DFT results

When Cs2HgCl2F2 (space group #139) is calculated with r2SCAN+rVV10, the mean Bader basin volume (Cs) is 34.5 Å³, the mean Bader basin volume (Hg) is 18.4 Å³, the mean Bader basin volume (Cl) is 33.3 Å³ and the mean Bader basin volume (F) is 14.8 Å³. We ran r2SCAN+U on Fe4Ti2O9 (space group #2) and found that its nearest neighbours (Ti–O) is 1.86 Å and its nearest neighbours (Fe–O) is 1.93 Å. We ran r2SCAN+rVV10 on C6H10N4O (space group #2) and found that its nearest neighbours (H–N) is 1.01 Å, its nearest neighbours (C–H) is 1.09 Å, its nearest neighbours (C–N) is 1.16 Å, its nearest neighbours (C–O) is 1.27 Å and its nearest neighbours (C–C) is 1.40 Å. When MnCoZn (space group #156) is calculated with DFT (r2SCAN), the nearest neighbours (Co–Zn) is 2.52 Å and the nearest neighbours (Mn–Co) is 2.52 Å. When Sr2MnAuTe2F3 (space group #166) is calculated with hybrid DFT (HSE06), the calculated least direct gap is 1.56 eV. We ran DFT (r2SCAN) on Pd3CuAgSb (space group #51) (2 + 2 superlattice) and found that its volume is 15.8 Å³/atom. When tungsten substituting for tantalum in Ta2O5 (space group #8) (site 2a at 0.48 0 0.45) is calculated with r2SCAN with HSE06 band edges, the unpaired electrons (charge +1) is 0.00 and the unpaired electrons (charge 0) is 1. We ran DFT (r2SCAN) on Li4GeO4 (space group #63) and found that its electrons per atom (filled shells, Ge 4s) is 0.5, its band centre from the valence band top (filled shells, Ge 4s) is -6.05 eV, its electrons per atom (filled shells, Ge 4p) is 1.0, its band centre from the valence band top (filled shells, Ge 4p) is -3.26 eV, its electrons per atom (filled shells, O 2p) is 5.2 and its band centre from the valence band top (filled shells, O 2p) is -1.58 eV. When TeSe3O (space group #1) is calculated with r2SCAN+D4, the exfoliation energy is 27.3 meV/Å² and the exfoliation energy without the dispersion term is 17.3 meV/Å². We ran LAK on LiIn (space group #227) and found that its formation energy is -0.32 eV/atom. We ran DFT (r2SCAN) on Y4Mo2Si3C3 (space group #15) and found that its volume is 16.8 Å³/atom. When CaNbF6 (space group #5) is calculated with DFT (r2SCAN), the energy above hull is 35 meV/atom, the cohesive energy is 5.34 eV/atom and the density is 3.30 g/cm³. When Ho on In's site in ScInO3 (space group R-3) (in the growth that favours it most) is calculated with r2SCAN with HSE06 band edges, the formation energy with Fermi level in mid gap is 0.18 eV. We ran hybrid DFT (HSE06) on FeInF6 (space group #148) and found that its electronic permittivity is 2.33, its refractive index is 1.53, its birefringence is 0.019, its reflectance below the gap is 0.043 and its electronic polarisability is 7.97 Å³ per formula unit. When a (001)-oriented surface of Y2CdS4 (space group #119) is calculated with DFT (r2SCAN), the surface energy is 0.60 J/m2. We ran r2SCAN + spin-orbit coupling on p-type conduction in brookite (TiO2) and found that its Seebeck coefficient at 300 K (doping 1e+18 per cm³) is 568 μV/K, its Seebeck coefficient at 300 K (doping 1e+19 per cm³) is 372 μV/K, its Seebeck coefficient at 300 K (doping 1e+20 per cm³) is 195 μV/K and its Seebeck coefficient at 300 K (doping 1e+21 per cm³) is 113 μV/K.